First-principles data

compound	symmetry	theory	result
C40 NbSi2	P6422	DFT (PBE)	unit cell volume (9 atoms) 132.9 Å³
rhombohedral Sr₂AsI	R-3m, rhombohedral	r2SCAN+rVV10	unit cell volume (hexagonal axes, 12 atoms) 424.9 Å³
rhombohedral TiCuAl₂	R3m, rhombohedral	DFT (PBEsol)	unit cell volume (hexagonal axes) 176.2 Å³; number of formula units Z 3; volume per atom 14.68 Å³
monoclinic SrGa₂O₄	P2₁, monoclinic	GAM	unit cell volume 433.0 Å³; number of formula units Z 4
hexagonal Ag₁₂Al₅Ga	P-62m, hexagonal	PET-OMat-S (machine-learned potential)	unit cell volume 305.2 Å³; number of formula units Z 1
triclinic CuAuB₂S₄	P1, triclinic	r2SCAN meta-GGA	unit cell volume (8 atoms) 135.4 Å³
cubic BaPb₃S₄	Pm-3m, cubic	r2SCAN+rVV10	unit cell volume 222.6 Å³; number of atoms in the cell 8
trigonal MgZn₃O₄	P3m1, trigonal	DFT (PBEsol)	unit cell volume (8 atoms) 94.89 Å³